Computed values

Mg2NiTa2O8 [C2/c] by r²SCAN+U → energy above the ground-state hull 28 meV atom⁻¹, crystallographic density Dx 6.96 g/cm3, energy of formation including the spin-orbit interaction -2.881 eV atom⁻¹
YScTl2Te4 [P2/m] by r²SCAN → directional harmonic mean hole mass ⟨1/mh*⟩⁻¹ 0.206 m0, polycrystalline shear modulus in the Voigt-Reuss-Hill approximation 21.30 GPa, Hill-averaged Young's modulus 53.11 GPa, isotropic Poisson ratio (VRH) 0.247, longitudinal wave velocity of the polycrystalline aggregate 3.115 km s⁻¹
Rb2BaZn2S4 [C2/m] by r²SCAN+rVV10 → rubidium electric field gradient (Vzz) 2.16 ×10²¹ V/m², asymmetry parameter of the electric field gradient at Rb 0.56, Rb quadrupolar coupling magnitude 6.97 MHz, highest-frequency Rb NQR line 3.66 MHz, barium electric field gradient (Vzz) 13.6 ×10²¹ V/m², asymmetry parameter of the electric field gradient at Ba 0.80
RuCrCoGa [F-43m] by r²SCAN (remark: doubtful) → E_form -0.14 eV atom⁻¹
Cu3Au5 [P4/mmm] by r²SCAN → n(Cu 3d) per atom summed over filled states 9.8, mean energy of the filled copper 3d states measured from the Fermi level -2.51 eV, n(Au 5d) per atom summed over filled states 9.8, mean energy of the filled gold 5d states measured from the Fermi level -4.66 eV
Sr8Ni3N8 [C2/m] by r²SCAN → energy above the ground-state hull 92 meV atom⁻¹, energy of cohesion 4.13 eV atom⁻¹, crystallographic density Dx 4.64 g/cm3
Y2NiPt4Si3 [P-4m2] by r²SCAN → interband imaginary permittivity ε″ at 3 eV 9.3, interband imaginary permittivity ε″ at 5 eV 8.6
Li2CaOS [P4/mmm] by GGA-PBEsol → directional harmonic mean hole mass ⟨1/mh*⟩⁻¹ 0.711 m0, polycrystalline shear modulus in the Voigt-Reuss-Hill approximation 51.06 GPa, Hill-averaged Young's modulus 123.1 GPa, elastic constant C11 132.1 GPa, elastic constant C12 53.23 GPa
Mg4RhAg3 [P4/mmm] by r²SCAN → reflectivity at 450 nm 70 %, reflectivity at 550 nm 67 %, reflectivity at 633 nm 74 %, reflectivity at 650 nm 75 %
Ag6Zn [R-3m] by r²SCAN (remark: elastically unstable) → crystallographic density Dx 10 g/cm3
Nb4C2AsP [P-6m2] by r²SCAN → reflectivity at 450 nm 47 %, reflectivity at 550 nm 52 %, reflectivity at 633 nm 54 %, reflectivity at 650 nm 54 %
Ca2ScIrO6 [C2/m] by r²SCAN → DOS at EF with SOC 0.24 per eV per atom, spin-orbit-corrected cohesive energy E_coh 5.79 eV atom⁻¹